NiAgCu₆ in Pmm2, orthorhombic, -1% biaxial strain in the (010) plane by r²SCAN → maximum first-shell bond length around nickel 2.587 Å, perpendicular strain ε_⊥ along the (010) normal 0.729 %